Calculated properties

Within r2SCAN+rVV10 with HSE06 band edges, sulfur-site fluorine in orthorhombic Ba3ThSe5S2 in Imm2, #44 is found to have a trap level E_t − E_v (0/1+) of 0.76 eV, a trap depth E_c − E_t (0/1+) of 1.72 eV, a trap level E_t − E_v (1-/0) of 0.77 eV and a trap depth E_c − E_t (1-/0) of 1.72 eV.
Within DD-RSH-CAM, Te vacancy in La2Cu2O2TeS in P4mm is found to have a trap level E_t − E_v (0/2+) of 0.68 eV and a trap depth E_c − E_t (0/2+) of 1.91 eV.